Zn<sub>2</sub>MgGe<sub>3</sub>As<sub>6</sub> in C2
functional: r²SCAN
unit cell volume (Z = 2): 557.5 Å³